{"compound": "baddeleyite-type hafnia", "system": "point defect S_O, site multiplicity 4, Wyckoff letter e, coordinates 0.43 0.17 0.66", "method": "r2SCAN with HSE06 band edges", "remark": "further charges may be stable", "zero-phonon line energy E_ZPL for capture of an electron by the defect with charge +2 [eV]": 3.42, "dFC (electron capture, initial charge state +2) [eV]": 2.19, "average phonon energy for electron capture in charge state +2 [meV]": 50, "lower bound to the Huang-Rhys S factor for electron capture at a centre in charge state +2": 44.1, "classical electron capture barrier ΔEb (initial charge +2) [eV]": 0.17, "PL band maximum ħω_max for radiative capture of a CBM electron in charge state +2 [eV]": 1.23}
{"compound": "Cd(CH4N2S)2(SCN)2·2H2O", "space_group": "P-1", "system": "point defect In_Cd", "method": "r2SCAN+rVV10 with HSE06 band edges", "0–0 transition energy for hole capture starting from charge state 0 [eV]": 2.76, "lattice relaxation energy for hole capture by the 0 charge state [eV]": 0.94, "average phonon energy ⟨ħω⟩ for hole trapping at a defect of charge 0 [meV]": 55, "Huang–Rhys factor S (lower bound, hole capture, q = 0)": 16.9, "classical activation energy for non-radiative capture of a hole by the defect with charge 0 [eV]": 0.89, "PL peak position for radiative hole capture by the 0 charge state [eV]": 1.83}
{"compound": "OsSbSe", "space_group": "P21/c", "system": "F on Se's site", "method": "r2SCAN with HSE06 band edges", "zero-phonon line energy E_ZPL for capture of an electron by the defect with charge 0 [eV]": 0.90, "dFC (electron capture, initial charge state 0) [eV]": 0.24, "average phonon energy for electron capture in charge state 0 [meV]": 22, "PL band maximum ħω_max for radiative capture of a CBM electron in charge state 0 [eV]": 0.66}
{"compound": "magnesium telluride", "space_group": "F-43m", "system": "point defect V_Te", "method": "r2SCAN+rVV10 with HSE06 band edges", "remark": "further charges may be stable", "0–0 transition energy for hole capture starting from charge state +1 [eV]": 1.70, "lattice relaxation energy for hole capture by the +1 charge state [eV]": 1.03, "average phonon energy ⟨ħω⟩ for hole trapping at a defect of charge +1 [meV]": 19, "Huang–Rhys factor S (lower bound, hole capture, q = +1)": 53.4, "classical activation energy for non-radiative capture of a hole by the defect with charge +1 [eV]": 0.11, "PL peak position for radiative hole capture by the +1 charge state [eV]": 0.66}
{"compound": "CdZnTe2", "space_group": "P-4m2", "system": "Te vacancy", "method": "r2SCAN+rVV10 with HSE06 band edges", "0–0 transition energy for hole capture starting from charge state +1 [eV]": 0.96, "lattice relaxation energy for hole capture by the +1 charge state [eV]": 1.25, "average phonon energy ⟨ħω⟩ for hole trapping at a defect of charge +1 [meV]": 7, "Huang–Rhys factor S (lower bound, hole capture, q = +1)": 187.2, "classical activation energy for non-radiative capture of a hole by the defect with charge +1 [eV]": 0.02}
{"compound": "BaLa2O5Pt", "space_group": "P4/mbm", "system": "point defect La_Pt", "method": "r2SCAN with HSE06 band edges", "remark": "further charges may be stable", "0–0 transition energy for hole capture starting from charge state 0 [eV]": 2.78, "lattice relaxation energy for hole capture by the 0 charge state [eV]": 1.06, "average phonon energy ⟨ħω⟩ for hole trapping at a defect of charge 0 [meV]": 65, "Huang–Rhys factor S (lower bound, hole capture, q = 0)": 16.4, "classical activation energy for non-radiative capture of a hole by the defect with charge 0 [eV]": 0.69, "PL peak position for radiative hole capture by the 0 charge state [eV]": 1.72}
{"compound": "β-silicon nitride", "space_group": "P63/m", "system": "point defect As_i", "method": "r2SCAN with HSE06 band edges", "remark": "further charges may be stable", "zero-phonon line energy E_ZPL for capture of an electron by the defect with charge +1 [eV]": 2.91, "average phonon energy for electron capture in charge state +1 [meV]": 67}
{"compound": "berlinite-type gallium phosphate", "system": "point defect Cl_O, multiplicity 6, Wyckoff letter c, fractional position 0.13, 0.73, 0.8", "method": "r2SCAN with HSE06 band edges", "0–0 transition energy for hole capture starting from charge state -1 [eV]": 4.47, "lattice relaxation energy for hole capture by the -1 charge state [eV]": 2.64, "average phonon energy ⟨ħω⟩ for hole trapping at a defect of charge -1 [meV]": 39, "classical activation energy for non-radiative capture of a hole by the defect with charge -1 [eV]": 0.32, "PL peak position for radiative hole capture by the -1 charge state [eV]": 1.83, "full width at half maximum of the emission band at 300 K for hole capture at charge -1 [eV]": 0.94}
{"compound": "wurtzite aluminum nitride", "system": "point defect Pd_Al", "method": "DD-RSH-CAM", "zero-phonon line energy E_ZPL for capture of an electron by the defect with charge 0 [eV]": 3.45, "dFC (electron capture, initial charge state 0) [eV]": 0.62, "average phonon energy for electron capture in charge state 0 [meV]": 87, "lower bound to the Huang-Rhys S factor for electron capture at a centre in charge state 0": 7.2, "classical electron capture barrier ΔEb (initial charge 0) [eV]": 3.23, "PL band maximum ħω_max for radiative capture of a CBM electron in charge state 0 [eV]": 2.83}
{"compound": "S5SeSr6", "space_group": "C2/m", "system": "point defect V_Se", "method": "r2SCAN+rVV10 with HSE06 band edges", "remark": "further charges may be stable", "zero-phonon line energy E_ZPL for capture of an electron by the defect with charge +2 [eV]": 1.83, "dFC (electron capture, initial charge state +2) [eV]": 0.51, "average phonon energy for electron capture in charge state +2 [meV]": 23, "lower bound to the Huang-Rhys S factor for electron capture at a centre in charge state +2": 22.5, "classical electron capture barrier ΔEb (initial charge +2) [eV]": 0.86, "PL band maximum ħω_max for radiative capture of a CBM electron in charge state +2 [eV]": 1.33}
{"compound": "AgIn5Se8", "space_group": "P-42m", "system": "point defect V_In, 1b site (0.5, 0.5, 0.5)", "method": "r2SCAN+rVV10 with HSE06 band edges", "remark": "further charges may be stable", "zero-phonon line energy E_ZPL for capture of an electron by the defect with charge -2 [eV]": 0.31, "dFC (electron capture, initial charge state -2) [eV]": 0.60, "average phonon energy for electron capture in charge state -2 [meV]": 16, "lower bound to the Huang-Rhys S factor for electron capture at a centre in charge state -2": 36.8, "classical electron capture barrier ΔEb (initial charge -2) [eV]": 0.03}
{"compound": "Mg4SSe2Te", "space_group": "P-4m2", "system": "point defect V_Mg, 2g site at (0, 0.5, 0.15)", "method": "r2SCAN+rVV10 with HSE06 band edges", "zero-phonon line energy E_ZPL for capture of an electron by the defect with charge -1 [eV]": 0.76, "dFC (electron capture, initial charge state -1) [eV]": 0.37, "average phonon energy for electron capture in charge state -1 [meV]": 32, "lower bound to the Huang-Rhys S factor for electron capture at a centre in charge state -1": 11.3, "classical electron capture barrier ΔEb (initial charge -1) [eV]": 0.10, "PL band maximum ħω_max for radiative capture of a CBM electron in charge state -1 [eV]": 0.39}
{"compound": "BaH2O10V2Zn3", "space_group": "R-3m", "system": "vanadium on the zinc site", "method": "r2SCAN with HSE06 band edges", "remark": "By its imaginary polar vibration the perfect crystal would distort at 0 K, and these numbers are for the undistorted form", "zero-phonon line energy E_ZPL for capture of an electron by the defect with charge +2 [eV]": 2.60, "dFC (electron capture, initial charge state +2) [eV]": 1.25, "average phonon energy for electron capture in charge state +2 [meV]": 84, "classical electron capture barrier ΔEb (initial charge +2) [eV]": 0.37, "PL band maximum ħω_max for radiative capture of a CBM electron in charge state +2 [eV]": 1.36, "PL band width W(300 K) for electron capture by the +2 state [eV]": 0.79}
{"compound": "Cd4Se3S", "space_group": "Pmn21", "system": "Cd vacancy, site 2a at 0 0.16 0", "method": "r2SCAN+rVV10 with HSE06 band edges", "remark": "further charges may be stable", "zero-phonon line energy E_ZPL for capture of an electron by the defect with charge -1 [eV]": 0.70, "dFC (electron capture, initial charge state -1) [eV]": 0.52, "average phonon energy for electron capture in charge state -1 [meV]": 13, "lower bound to the Huang-Rhys S factor for electron capture at a centre in charge state -1": 40.8, "classical electron capture barrier ΔEb (initial charge -1) [eV]": 0.02}
{"compound": "Ga2S2Te", "space_group": "I41md", "system": "point defect Te_S", "method": "r2SCAN+rVV10 with HSE06 band edges", "0–0 transition energy for hole capture starting from charge state -2 [eV]": 2.40, "lattice relaxation energy for hole capture by the -2 charge state [eV]": 0.52, "average phonon energy ⟨ħω⟩ for hole trapping at a defect of charge -2 [meV]": 19, "Huang–Rhys factor S (lower bound, hole capture, q = -2)": 27.6, "classical activation energy for non-radiative capture of a hole by the defect with charge -2 [eV]": 1.70, "PL peak position for radiative hole capture by the -2 charge state [eV]": 1.88}
{"compound": "scheelite-type lutetium orthovanadate", "system": "point defect Lu_V", "method": "r2SCAN with HSE06 band edges", "zero-phonon line energy E_ZPL for capture of an electron by the defect with charge -1 [eV]": 2.54, "dFC (electron capture, initial charge state -1) [eV]": 0.96, "average phonon energy for electron capture in charge state -1 [meV]": 56, "lower bound to the Huang-Rhys S factor for electron capture at a centre in charge state -1": 17.4, "classical electron capture barrier ΔEb (initial charge -1) [eV]": 0.64, "PL band maximum ħω_max for radiative capture of a CBM electron in charge state -1 [eV]": 1.57}